Calculated properties

At the GGA-PBE level, PtBeSi (Pnma) shows a net spin moment of 0.00 μB per atom. According to r²SCAN, NaCa2In (Fm-3m) has a net spin moment of 0.00 μB per atom. According to r2SCAN+rVV10, AgAu2SI (P21) has a net spin moment of 0.00 μB per atom. According to r²SCAN, PbClF (lead chloride fluoride) (F-43m) has a net spin moment of 0.00 μB per atom. According to GGA-PBE, Zr4Ru4Rh3As6 (I4/mmm) has a net spin moment of 0.00 μB per atom. According to rev-vdW-DF2, TiClF3 (I4mm) has a net spin moment of 0.00 μB per atom. At the DFT-LDA level, C15 TaCo2 (Fd-3m) shows a net spin moment of 0.09 μB per atom. According to r2SCAN+rVV10, HgZnO2 (R-3m) has a net spin moment of 0.00 μB per atom. According to GGA-PBEsol, BaRh2B2 (Fddd) has a net spin moment of 0.00 μB per atom. According to r²SCAN, Lu3Y2In3 (Cmcm) has a net spin moment of 0.09 μB per atom. According to r²SCAN, Y2ZrO5 (C2/c) has a net spin moment of 0.00 μB per atom. At the r²SCAN level, Ba3Cd2Zn4O9 (C2/m) shows a net spin moment of 0.00 μB per atom. According to r²SCAN, Ba2PbTeO6 (R-3) has a net spin moment of 0.00 μB per atom. At the r²SCAN level, NaNi2O4 (P2/m) (remark: the magnetic order is undecided) shows a net spin moment of 0.14 μB per atom. At the r²SCAN level, Pd3PbBiS2 (R-3m) shows a net spin moment of 0.00 μB per atom. At the r²SCAN level, Mg2Pt2SnSb (R3m) shows a net spin moment of 0.00 μB per atom.